Q: What does r2SCAN give for tetragonal ScZrPd₂ (space group P4/mmm, tetragonal)?
A: The nearest-neighbour Sc–Pd distance is 2.88 Å and the nearest-neighbour Zr–Pd distance is 2.88 Å.

Q: What does r2SCAN give for monoclinic aluminium oxide (space group P2/c, monoclinic)?
A: The nearest-neighbour Al–O distance is 1.75 Å.

Task: estimate the r2SCAN result for monoclinic MnPt₂Au₆ (space group C2/m, monoclinic).
Answer: nearest-neighbour Pt–Au distance 2.80 Å, nearest-neighbour Mn–Au distance 2.81 Å and closest Au–Au contact distance 2.84 Å

Q: What does r2SCAN give for orthorhombic Y₂Mg₃In₃ (space group Pmmm, orthorhombic)?
A: The nearest-neighbour Y–In distance is 3.19 Å, the closest Mg–Mg contact distance is 3.21 Å and the nearest-neighbour Mg–In distance is 3.22 Å.

Q: What does r2SCAN give for Sr8CoMn2N8 (space group C2/m)?
A: The nearest-neighbour Mn–N distance is 1.70 Å, the nearest-neighbour Co–N distance is 1.78 Å and the nearest-neighbour Sr–N distance is 2.51 Å.

Q: What does r2SCAN+rVV10 give for rhombohedral tantalum(IV) telluride (space group R3̄m, rhombohedral)?
A: The nearest-neighbour Ta–Te distance is 2.79 Å.

Task: estimate the r2SCAN+U result for triclinic Zn₂Cr₃O₈ (space group P1̄, triclinic).
Answer: nearest-neighbour Cr–O distance 1.80 Å and nearest-neighbour Zn–O distance 1.93 Å

Q: What does r2SCAN give for hexagonal Y₂Ru₃Ga (space group P6₃/mmc, hexagonal)?
A: The closest Ru–Ru contact distance is 2.63 Å, the nearest-neighbour Ru–Ga distance is 2.67 Å and the nearest-neighbour Y–Ru distance is 3.11 Å.